First-principles data

HSE06 + spin-orbit coupling run on AgCd₂AlO₄ (I4̄2m), p-type transport finished: peak thermoelectric power factor per relaxation time at room temperature = 25 ×10¹⁰ W/(m K² s), peak thermoelectric power factor per relaxation time at 600 K = 43 ×10¹⁰ W/(m K² s), peak thermoelectric power factor per relaxation time at 900 K = 47 ×10¹⁰ W/(m K² s)
r²SCAN + spin-orbit coupling run on K₂SnO₂ (P2₁2₁2₁), p-type transport finished: peak thermoelectric power factor per relaxation time at room temperature = 5.1 ×10¹⁰ W/(m K² s), peak thermoelectric power factor per relaxation time at 600 K = 10 ×10¹⁰ W/(m K² s), peak thermoelectric power factor per relaxation time at 900 K = 13 ×10¹⁰ W/(m K² s)
r²SCAN + spin-orbit coupling run on LiBeP (P4/nmm), CB electrons finished: peak thermoelectric power factor per relaxation time at room temperature = 17 ×10¹⁰ W/(m K² s), peak thermoelectric power factor per relaxation time at 600 K = 53 ×10¹⁰ W/(m K² s), peak thermoelectric power factor per relaxation time at 900 K = 92 ×10¹⁰ W/(m K² s)
r²SCAN + spin-orbit coupling run on La2Be2GeO7 (P-421m), electrons finished: peak thermoelectric power factor per relaxation time at room temperature = 3.0 ×10¹⁰ W/(m K² s), peak thermoelectric power factor per relaxation time at 600 K = 6.7 ×10¹⁰ W/(m K² s), peak thermoelectric power factor per relaxation time at 900 K = 8.6 ×10¹⁰ W/(m K² s)
HSE06 + spin-orbit coupling run on LaIrGe₃ (I4mm), p-type transport finished: peak thermoelectric power factor per relaxation time at room temperature = 0.084 ×10¹⁰ W/(m K² s), peak thermoelectric power factor per relaxation time at 600 K = 0.20 ×10¹⁰ W/(m K² s), peak thermoelectric power factor per relaxation time at 900 K = 0.27 ×10¹⁰ W/(m K² s)
HSE06 + spin-orbit coupling run on La₂Zr₂O₅S₂ (I4/mmm), p-type transport finished: maximum S²σ/τ at room temperature for abs(S) ≥ 100 μV/K = 5.5 ×10¹⁰ W/(m K² s)
r²SCAN + spin-orbit coupling run on C8H4K2O4 (P21/c), electrons (remark: The electrons are so heavy that they may hop rather than move in bands, which the calculation assumes) finished: peak thermoelectric power factor per relaxation time at room temperature = 3.6 ×10¹⁰ W/(m K² s), peak thermoelectric power factor per relaxation time at 600 K = 3.4 ×10¹⁰ W/(m K² s), peak thermoelectric power factor per relaxation time at 900 K = 2.6 ×10¹⁰ W/(m K² s)
HSE06 + spin-orbit coupling run on K₃Rh(C₂O₄)₂Cl₂·4H₂O (C2/m), CB electrons (remark: The electrons are so heavy that they may hop rather than move in bands, which the calculation assumes) finished: peak thermoelectric power factor per relaxation time at room temperature = 6.3 ×10¹⁰ W/(m K² s), peak thermoelectric power factor per relaxation time at 600 K = 6.0 ×10¹⁰ W/(m K² s), peak thermoelectric power factor per relaxation time at 900 K = 4.8 ×10¹⁰ W/(m K² s)